Simulation summary

When the point defect N_i in Hf33.33O66.67 glass is calculated with HSE06 hybrid DFT (remark: this method failed its lab check; a learned potential made the glass), the site-to-site standard deviation of the ε(+1/0) transition level relative to the valence band maximum is 0.31 eV, the site-to-site standard deviation of the ε(0/-1) transition level relative to the valence band maximum is 0.28 eV, the site-to-site standard deviation of the ε(-1/-2) transition level relative to the valence band maximum is 0.49 eV, the site-to-site standard deviation of the ε(-2/-3) transition level relative to the valence band maximum is 0.32 eV, the site-to-site standard deviation of the ε(+1/-1) transition level relative to the valence band maximum is 0.22 eV and the site-to-site standard deviation of the ε(-1/-3) transition level relative to the valence band maximum is 0.28 eV.